{"compound": "InGaN2", "space_group": "I-42d", "system": "Ga on In's site, in equilibrium with the phases into which the crystal would decompose", "method": "r²SCAN with HSE06 band edges", "formation energy with Fermi level at valence band top (charge 0) [eV]": 0.17}
{"compound": "wolframite-type MgMoO4", "space_group": "No. 13", "system": "molybdenum-site niobium", "method": "r²SCAN with HSE06 band edges", "transition level above valence band (0/-1) [eV]": 1.15, "transition level below conduction band (0/-1) [eV]": 2.79}
{"compound": "Y5Ir4Cu", "space_group": "P4/mmm", "method": "r²SCAN", "mean Bader basin volume (Y) [Å³]": 14.2, "mean Bader basin volume (Ir) [Å³]": 26.8, "mean Bader basin volume (Cu) [Å³]": 23.6}
{"compound": "KSrInTe3", "space_group": "Cmcm", "method": "r²SCAN+rVV10", "energy above hull [meV/atom]": 53, "cohesive energy [eV/atom]": 3.39, "density [g/cm³]": 4.60, "formation energy with spin-orbit coupling [eV/atom]": -1.210}
{"compound": "(NH4)2FeF5·H2O", "space_group": "No. 60", "method": "r²SCAN+U+rVV10", "field gradient Vzz (O) [×10²¹ V/m²]": -13.2, "field gradient's asymmetry (O)": 0.57, "quadrupole coupling size (O) [MHz]": 8.17, "highest NQR line (O) [MHz]": 2.32}
{"compound": "ZrCrB(001)", "space_group": "No. 129", "system": "slab thickness = 6.7 Å", "method": "LDA", "theoretical band gap [eV]": 0.0}
{"compound": "InGaAs2(100) [zincblende (110)] grown on AlInP2(112) [zincblende (110)], fit 4", "method": "r²SCAN+rVV10", "work of separation [J/m²]": 1.74, "shortest distance across [Å]": 2.37, "interface dipole [eV]": 0.11}
{"compound": "Ni2CoSbO6", "space_group": "No. 1", "method": "r²SCAN+U", "distance to the next valence band of its spin [eV]": 0.11}
{"compound": "Rb2PdF5", "space_group": "No. 123", "system": "P = 7.5 GPa", "method": "HSE06", "volume [Å³ per atom]": 16}
{"compound": "LiVO2(TeO3)", "space_group": "No. 19", "system": "vanadium-site silicon", "method": "r²SCAN with HSE06 band edges", "transition level above valence band (0/-1) [eV]": 1.58, "transition level below conduction band (0/-1) [eV]": 2.43}
{"compound": "U3O8", "space_group": "Cmmm", "system": "(100) surface, on: cation", "method": "r²SCAN+U", "adsorption energy of CO on a metal or metalloid ion [eV]": -0.39, "adsorption energy of H2O on a metal or metalloid ion [eV]": -0.68, "adsorption energy of CO on a metal or metalloid ion less that of H2O [eV]": 0.30}
{"compound": "Mg2MnO4", "space_group": "No. 65", "method": "r²SCAN+U", "electrons per atom (filled shells, Mn 3d)": 4.8, "band centre from the valence band top (filled shells, Mn 3d) [eV]": -3.26, "electrons per atom (filled shells, O 2p)": 5.2, "band centre from the valence band top (filled shells, O 2p) [eV]": -2.08}